Calculated properties

tetragonal SrGa2Si2 (I4/mmm)
functional: r²SCAN
formation energy relative to the convex hull: 130 meV per atom
cohesive energy (E_coh): 3.62 eV/atom
D(EF): 0.30 per eV per atom
γ_bare: 3.60 mJ/(mol K²)
mass density: 4.61 g/cc

tetragonal Hf2Co3NiSi4 (P-4m2)
functional: PBEsol+DMFT
coefficient of the T-linear term in the electronic heat capacity: 21.79 mJ/(mol K²)